crystal; space group; method; result
Ba2Cu3O6Sr; C2/m; HSE06; unit-cell volume (24 atoms) 360.0 Å³
Ge3Si2Sn3; P3m1; PBE; "unit-cell volume 218.3 Å³; number of formula units Z 1"
OPb; Cmce; rev-vdW-DF2; unit-cell volume (16 atoms) 305.2 Å³
N2NbTa; P321; PET-MAD-S 1.6 (machine-learned potential); "unit-cell volume 137.7 Å³; number of formula units Z 3"
1T-HfSe2; -; PET-OMAD-S+D3(BJ) (machine-learned potential); "unit-cell volume 67.57 Å³; number of atoms in the cell 3"
YNi4Ge; Cmmm; MS1; "unit-cell volume 163.5 Å³; number of formula units Z 2"
Ag4Sc5Ti; P4/mmm; r2SCAN; "unit-cell volume 202.0 Å³; number of atoms in the cell 10"
orthorhombic Ba2O4Si; Pnma; optB86b-vdW; unit-cell volume (28 atoms) 443.5 Å³
Nb3Ta7; C2/m; PET-MAD-S 1.6 (machine-learned potential); "unit-cell volume 363.8 Å³; number of formula units Z 2; volume per atom 18.19 Å³"
Gd(NH2)3; R-3c; r2SCAN+rVV10; "unit-cell volume (hexagonal axes) 546.6 Å³; number of atoms in the cell 60; volume per atom 9.110 Å³"
Ta4V2Si5; Ibam; r2SCAN; "unit-cell volume (44 atoms) 634.5 Å³; volume per atom 14.42 Å³"
Al; Fm-3m; RPBE; "unit-cell volume (4 atoms) 65.52 Å³; volume per atom 16.38 Å³"
Ba-I; -; r2SCAN; unit-cell volume (2 atoms) 129.3 Å³
ScPaHf23Si7O64; P-42m; r2SCAN; unit-cell volume (96 atoms) 1025 Å³
AgCa2Mg; Cmmm; HSE06; "unit-cell volume (8 atoms) 231.6 Å³; volume per atom 28.95 Å³"
Hg2SeTe; Fdd2; LDA; "unit-cell volume 989.9 Å³; number of atoms in the cell 32; volume per atom 30.93 Å³"
N3Ta2V; P-6; PW91; "unit-cell volume (6 atoms) 65.30 Å³; volume per atom 10.88 Å³"
CoGa8Ni3Y4; Cm; HSE06; unit-cell volume (32 atoms) 550.9 Å³
AlO6Sc3; Pm; SevenNet-l3i5 (machine-learned potential); "unit-cell volume 118.3 Å³; number of formula units Z 1"
Li2O3Sn; Cmc21; MACE-MPA-0 (machine-learned potential); unit-cell volume (Z = 4) 298.5 Å³
Co3Zn; R-3m; PBEsol; "unit-cell volume (hexagonal axes) 131.6 Å³; number of atoms in the cell 12; volume per atom 10.97 Å³"
BaS5Si2; I-42d; r2SCAN; "unit-cell volume 1619 Å³; number of formula units Z 8"
Cd6HgS3Se4; R3m; PBEsol; "unit-cell volume (hexagonal axes) 896.1 Å³; number of atoms in the cell 42"
SSeSi2Y4; R3m; PBEsol; "unit-cell volume (hexagonal axes) 1128 Å³; number of formula units Z 6"